DFT (LDA) gives Al$_{3}$Ni$_{2}$La in P6/mmm, #191 a unit-cell volume (6 atoms) of 96.51 Å³. DFT (r2SCAN) predicts that Sr2MgSn3 in Cm has a unit-cell volume of 367.4 Å³ and a number of atoms in the cell of 12. SevenNet-l3i5 (machine-learned potential) gives SnSrI$_{2}$ in P$\bar{3}$m1, #164 a unit-cell volume (Z = 1) of 191.5 Å³ and a volume per atom of 47.86 Å³. DFT-PBEsol predicts that VOF in P2$_{1}$/c, #14 has a unit-cell volume (Z = 4) of 119.7 Å³. SCAN predicts that SnAuPd$_{2}$ in Fm$\bar{3}$m, #225 has a unit-cell volume of 264.7 Å³ and a number of atoms in the cell of 16. DFT (r2SCAN) predicts that La$_{5}$CS$_{4}$ in C2/m, #12 has a unit-cell volume (20 atoms) of 495.8 Å³. AM05 gives AlInO$_{3}$ in R3m, #160 a unit-cell volume (hexagonal axes) of 166.5 Å³, a number of formula units Z of 3 and a volume per atom of 11.10 Å³. DFT-PBE gives PbGeSi$_{14}$ in P$\bar{4}$2m, #111 a unit-cell volume (16 atoms) of 347.1 Å³ and a volume per atom of 21.69 Å³. hybrid DFT (HSE06) gives FeW$_{5}$ in P4/mmm, #123 a unit-cell volume of 91.90 Å³ and a number of formula units Z of 1. DFT-PBEsol gives NiCoGeSi in Pmn2$_{1}$, #31 a unit-cell volume of 97.85 Å³ and a number of formula units Z of 2. MEAM (force field) predicts that Ni$_{3}$Ti$_{5}$ in P4/mmm, #123 has a unit-cell volume of 113.4 Å³, a number of atoms in the cell of 8 and a volume per atom of 14.18 Å³. DFT (r2SCAN) predicts that ZrY$_{5}$N$_{6}$ in C2/m, #12 has a unit-cell volume (Z = 2) of 338.2 Å³. HSE06+D3 gives C$_{8}$H$_{9}$NS in P$\bar{1}$, #2 a unit-cell volume (Z = 2) of 389.7 Å³. PBE+D3(BJ) predicts that Al$_{2}$In$_{4}$Se$_{3}$S$_{3}$ in Cm, #8 has a unit-cell volume of 564.4 Å³ and a number of atoms in the cell of 24. r2SCAN+U gives Pu$_{2}$HCl$_{3}$ in C2/m, #12 a unit-cell volume of 595.0 Å³ and a number of formula units Z of 4. hybrid DFT (HSE06) gives Ir$_{5}$Nb$_{3}$ in Amm2, #38 a unit-cell volume (Z = 2) of 242.7 Å³. DFT (r2SCAN) predicts that CaGe$_{2}$O$_{5}$ in Pbcn, #60 has a unit-cell volume of 704.0 Å³, a number of atoms in the cell of 64 and a volume per atom of 11.00 Å³. hybrid DFT (HSE06) predicts that Ga$_{3}$InN$_{4}$ in P6$_{3}$mc, #186 has a unit-cell volume of 197.0 Å³, a number of atoms in the cell of 16 and a volume per atom of 12.31 Å³. PET-OMat-S (machine-learned potential) predicts that MoCu$_{2}$Li$_{2}$S$_{4}$ in I$\bar{4}$2m, #121 has a unit-cell volume (18 atoms) of 330.2 Å³. DFT (r2SCAN) gives Al$_{2}$Ti$_{3}$La$_{3}$C$_{2}$ in Fmmm, #69 a unit-cell volume of 838.3 Å³, a number of formula units Z of 4 and a volume per atom of 20.96 Å³. DFT (r2SCAN) gives Pd$_{12}$Ba$_{2}$P$_{7}$ in P$\bar{3}$, #147 a unit-cell volume (Z = 1) of 349.9 Å³. DFT (r2SCAN) predicts that Sr$_{6}$Cr$_{2}$Ge$_{3}$WO$_{18}$ in P$\bar{3}$m1, #164 has a unit-cell volume (Z = 1) of 343.8 Å³. MACE-MPA-0+D3(BJ) (machine-learned potential) predicts that NbLaSr$_{2}$O$_{6}$ in Fm$\bar{3}$m, #225 has a unit-cell volume (40 atoms) of 641.9 Å³. DFT (r2SCAN) predicts that Na3AsS4 in I-42m has a unit-cell volume (16 atoms) of 429.9 Å³. MACE-MPA-0 (machine-learned potential) gives Pt$_{2}$Fe$_{2}$Zr$_{4}$SbAs$_{3}$ in C2, #5 a unit-cell volume of 447.2 Å³ and a number of formula units Z of 2. DFT-PBEsol gives V$_{2}$ZnO$_{6}$ in C2, #5 a unit-cell volume of 235.3 Å³ and a number of atoms in the cell of 18. r2SCAN+U gives FeCuLuBaO$_{5}$ in P4mm, #99 a unit-cell volume of 114.4 Å³ and a number of formula units Z of 1. DFT (r2SCAN) predicts that SnHgCu$_{2}$Se$_{2}$S$_{2}$ in Fmm2, #42 has a unit-cell volume of 735.4 Å³, a number of formula units Z of 4 and a volume per atom of 22.98 Å³. DFT (LDA) gives AuAgO$_{2}$ in Pmmm, #47 a unit-cell volume of 56.77 Å³, a number of formula units Z of 1 and a volume per atom of 14.19 Å³. DFT (r2SCAN) gives Ca3WO6 in R-3 a unit-cell volume (hexagonal axes) of 832.2 Å³ and a number of formula units Z of 6. rev-vdW-DF2 predicts that Sn$_{2}$Ba in P$\bar{3}$m1, #164 has a unit-cell volume of 106.0 Å³, a number of atoms in the cell of 3 and a volume per atom of 35.34 Å³. DFT-PBEsol gives Y4CGa2 in I4/mmm a unit-cell volume (14 atoms) of 326.4 Å³.